First-principles data

| formula | space group | case | functional | result |
|---|---|---|---|---|
| RhMnTiGe | #216 | (001) in-plane biaxial strain of -0.8% | LDA | lowest zone-centre optic mode frequency (negative when imaginary) 222.3 1/cm |
| CdSr2PAs | #36 | - | HISS+SOC | calculated minimum direct band gap 1.608 eV; hole effective mass (harmonic mean over directions) 0.361 m₀ |
| Ca2CoSbO6 | P21/m | - | r²SCAN+U | total magnetic moment per atom 0.00 Bohr magnetons per atom |
| HfSiO4 | I41/amd | interstitial Cl | DD-RSH-CAM | zero-phonon transition energy for electron capture by the q = 0 defect 5.15 eV; reorganization energy for electron capture by the q = 0 defect 1.87 eV; avg. phonon energy (e⁻ capture at q = 0) 63 meV; lower bound on the Huang–Rhys factor S for electron capture in charge state 0 29.6; classical electron capture barrier for charge state 0 1.43 eV; PL band maximum ħω_max for radiative capture of a CBM electron in charge state 0 3.28 eV |